{"formula": "Ag3PtCl2F6", "sg": "C2/m", "xc": "r2SCAN meta-GGA", "unit cell volume (Z = 2) [Å³]": 397.2, "volume per atom [Å³]": 16.55}